Simulation summary

| Formula | Symmetry | Functional | Crystallographic density D_x [g/cm3] | Average nearest-neighbour interatomic distance [Å] | Cell parameter a [Å] | Unit-cell parameter c [Å] | Average W-site bond length (3 nearest neighbors) [Å] |
|---|---|---|---|---|---|---|---|
| Hf2WS3Te3 | P3m1 | rVV10 | 7.492 | 2.682 | 3.695 | 19.11 | 2.477 |